r2SCAN run on orthorhombic MgAgAu2 in No. 59 finished: reflectance (450 nm) = 75 %, reflectance (550 nm) = 84 %, reflectance (633 nm) = 87 %, reflectance (650 nm) = 87 %
r2SCAN run on tetragonal SrCoN in No. 131 finished: reflectance (450 nm) = 42 %, reflectance (550 nm) = 46 %, reflectance (633 nm) = 40 %, reflectance (650 nm) = 38 %
r2SCAN run on tetragonal Tb2BiO2 in No. 139 finished: reflectance (450 nm) = 16 %, reflectance (550 nm) = 39 %, reflectance (633 nm) = 64 %, reflectance (650 nm) = 65 %
r2SCAN run on tetragonal CeNi2Ge2 in No. 139 finished: reflectance (450 nm) = 37 %, reflectance (550 nm) = 37 %, reflectance (633 nm) = 51 %, reflectance (650 nm) = 52 %
r2SCAN run on La12Ir6In in Im-3 finished: reflectance (450 nm) = 48 %, reflectance (550 nm) = 52 %, reflectance (633 nm) = 56 %, reflectance (650 nm) = 58 %
r2SCAN run on Sr2PtAg2 in Cmcm finished: reflectance (450 nm) = 42 %, reflectance (550 nm) = 47 %, reflectance (633 nm) = 49 %, reflectance (650 nm) = 50 %
r2SCAN run on rhombohedral Sr3Zn2Al7 in No. 166 finished: reflectance (450 nm) = 62 %, reflectance (550 nm) = 65 %, reflectance (633 nm) = 64 %, reflectance (650 nm) = 64 %
r2SCAN+rVV10 run on trigonal TiSnS2 in No. 156 finished: reflectance (450 nm) = 42 %, reflectance (550 nm) = 51 %, reflectance (633 nm) = 53 %, reflectance (650 nm) = 52 %